Calculated properties

When yttrium indium aluminum nitride (Y$_{2}$In$_{2}$AlN$_{5}$) (space group R$\bar{3}$m, #166) is calculated with r²SCAN, the V/N is 12.5 Å3/atom.

We ran r2SCAN+rVV10 on manganese chromium telluride (MnCrTe$_{3}$) (space group R$\bar{3}$, #148) and found that its Mn 3d PDOS per atom integrated over occupied states is 5.4, its E$_{F}$-referenced center of mass of the occupied Mn 3d partial DOS is -3.57 eV, its Cr 3d PDOS per atom integrated over occupied states is 4.9, its E$_{F}$-referenced center of mass of the occupied Cr 3d partial DOS is -2.24 eV, its Te 5s PDOS per atom integrated over occupied states is 1.8 and its E$_{F}$-referenced center of mass of the occupied Te 5s partial DOS is -11.31 eV.

We ran r2SCAN+rVV10 on the Ba-Sr-Pd-Zn compound BaSrPdZn (space group R3m, #160) and found that its C$_{11}$ is 50.5 GPa, its C$_{12}$ is 26.5 GPa, its C$_{13}$ is 11.2 GPa, its C$_{33}$ is 30.5 GPa, its C$_{44}$ is 4.8 GPa and its C$_{14}$ is 2.1 GPa.

When the Zn-Ga-Al compound ZnGaAl (space group Amm2, #38) is calculated with r²SCAN, the mean Zn Bader volume is 17.0 Å³, the mean Ga Bader volume is 18.9 Å³ and the mean Al Bader volume is 12.9 Å³.

When positive charge carriers (holes) in Mg(AsF$_{6}$)$_{2}$ (magnesium hexafluoroarsenate) (space group P$\bar{1}$, #2) is calculated with HSE06 + SOC (remark: The holes are so heavy that they may hop rather than move in bands, which the calculation assumes), the thermoelectric power at 600 K and a carrier density of 1e+18 cm⁻³ is 918 μV/K, the thermoelectric power at 600 K and a carrier density of 1e+19 cm⁻³ is 719 μV/K, the thermoelectric power at 600 K and a carrier density of 1e+20 cm⁻³ is 521 μV/K and the thermoelectric power at 600 K and a carrier density of 1e+21 cm⁻³ is 323 μV/K.

When the Ba-Ag-Bi compound Ba$_{2}$AgBi (space group Amm2, #38) is calculated with r2SCAN+rVV10, the theoretical density is 6.38 g/cm3, the formation energy ΔE$_{cp}$ relative to the most competing phases is 106 meV atom⁻¹, the cohesive energy is 3.27 eV/atom and the density of states at the Fermi energy is 0.08 per eV per atom.

When scandium tin telluride (Sc$_{4}$SnTe$_{3}$) (space group I4/mmm, #139) is calculated with r2SCAN+rVV10, the mean Sc Bader volume is 12.5 Å³, the mean Sn Bader volume is 38.4 Å³ and the mean Te Bader volume is 37.8 Å³.

When AgBC$_{4}$N$_{4}$ (silver tetracyanoborate) (space group P$\bar{4}$3m, #215) is calculated with PBEsol, the median optical transition energy is 7.558 eV.

We ran r²SCAN on the W-Mo-Cr compound W$_{2}$MoCr (space group P4/mmm, #123) and found that its reflectance at a wavelength of 450 nm is 59 %, its reflectance at a wavelength of 550 nm is 57 %, its reflectance at a wavelength of 633 nm is 54 % and its reflectance at a wavelength of 650 nm is 55 %.

We ran r²SCAN on ThPtIn (space group P-62m) and found that its mean Th Bader volume is 22.6 Å³, its mean Pt Bader volume is 26.5 Å³ and its mean In Bader volume is 20.7 Å³.

When Xe (xenon) (space group R$\bar{3}$m, #166) (at 4 gigapascals) is calculated with rVV10, the enthalpy referenced to the face-centred cubic phase is -0.20 meV atom⁻¹.

We ran r2SCAN+U on ScV(PO$_{4}$)$_{2}$ (space group C2/m, #12) (absolute temperature 300 K) and found that its phonon thermal conductivity is 12 W m⁻¹ K⁻¹, its isotopically pure lattice thermal conductivity is 12 W m⁻¹ K⁻¹, its lattice contribution to the thermal conductivity with 100 nm grains is 8.1 W m⁻¹ K⁻¹, its lattice thermal diffusivity is 5.2 mm²/s, its C$_{V}$ per unit volume is 2.37 MJ/(m³ K) and its heat-capacity-weighted anharmonic linewidth-to-frequency ratio in percent is 1.3.

When the Sr-Au-Bi compound Sr$_{8}$AuBi$_{5}$ (space group I$\bar{4}$, #82) is calculated with r2SCAN+rVV10, the C$_{11}$ is 67.5 GPa, the C$_{12}$ is 13.9 GPa, the C$_{13}$ is 14.6 GPa, the C$_{33}$ is 65.6 GPa, the C$_{44}$ is 13.3 GPa and the C$_{66}$ is 15.7 GPa.

When potassium lanthanum terbium selenide (K$_{3}$La$_{2}$TbSe$_{6}$) (space group C2/m, #12) is calculated with HSE06 (remark: 4f levels left out), the computed min. direct gap is 3.21 eV.

When lithium protactinium neptunium telluride (Li$_{3}$PaNp$_{2}$Te$_{6}$) (space group C2/m, #12) is calculated with HSE06, the computed band gap E$_{g}$ is 0.00 eV.

When the La-Co-Sn compound La$_{3}$Co$_{2}$Sn$_{3}$ (space group C2/m, #12) is calculated with r²SCAN, the plasma frequency ω$_{p}$ is 1.78 eV, the Fermi-surface rms average of v$_{F}$ is 2.56 ×10⁵ m/s, the bulk resistivity × electron mean free path is 43.1 ×10⁻¹⁶ Ω m², the lowest free-carrier plasma energy is 1.47 eV, the Drude plasma energy (maximum over directions) is 2.00 eV and the ρλ product along the best axis is 35.5 ×10⁻¹⁶ Ω m².

When barium zirconium titanium oxide (Ba$_{4}$Zr$_{3}$TiO$_{12}$) (space group I4mm, #107) is calculated with r²SCAN, the isotropic average of the electronic dielectric tensor is 4.77.

When CoBO3 (space group R-3c) is calculated with r2SCAN+U, the Co 3d PDOS per atom integrated over occupied states is 7.1, the centroid of the occupied Co 3d PDOS (E$_{VBM}$ = 0) is -2.61 eV, the B 2p PDOS per atom integrated over occupied states is 1.0, the centroid of the occupied B 2p PDOS (E$_{VBM}$ = 0) is -5.59 eV, the O 2p PDOS per atom integrated over occupied states is 4.9 and the centroid of the occupied O 2p PDOS (E$_{VBM}$ = 0) is -4.06 eV.

We ran r2SCAN with HSE06 band edges on Eu on Y's site in Y3ONS2 (space group C2/m) (site 4i at 0.2 0 0.67) and found that its zero-phonon line (ZPL) for hole capture at q = -1 is 1.94 eV, its reorganization energy for hole capture by the q = -1 defect is 0.43 eV, its mean energy of the phonons coupled to hole capture by a centre of charge -1 is 46 meV, its lower bound on the Huang–Rhys factor S for hole capture in charge state -1 is 9.3, its classical nonradiative hole-trapping barrier (defect charge -1 before capture) is 1.34 eV and its free-to-bound emission peak (radiative hole capture, initial q = -1) is 1.51 eV.

When Te vacancy in Mg2ZnTe3 (space group Cc) (site 4a at 0.38 0.08 0.14) is calculated with DD-RSH-CAM, the transition level (+2/0) above E$_{v}$ is 1.78 eV, the transition level (+2/0) below E$_{c}$ is 1.76 eV, the transition level (0/-2) above E$_{v}$ is 2.62 eV and the transition level (0/-2) below E$_{c}$ is 0.92 eV.

We ran r2SCAN+rVV10 on KInPaCl6 (space group P-31c) and found that its Pa magnetic moment is 0.93 μB.

We ran RS-DDH on cubic aluminum arsenide (under +3% shear between [001] and [110]) and found that its computed band gap E$_{g}$ is 1.97 eV. In experiments on unstrained AlAs (F-43m), the band gap is 2.2 eV (0 K).

When shcherbinaite (vanadium pentoxide) (-3% (100) biaxial strain) is calculated with r²SCAN, the lowest q = 0 optical phonon frequency ν$_{opt}$ (minus sign if imaginary) is 56.67 cm-1, the average high-frequency dielectric constant is 5.222 and the orientationally averaged refractive index in the long-wavelength limit is 2.285. When unstrained V2O5 (Pmmn) is measured, the electronic permittivity is 4 and the refractive index is 2.42.

When Sc$_{3}$CS$_{2}$ (space group C2/m, #12) is calculated with r²SCAN, the V/N is 16.1 Å3/atom.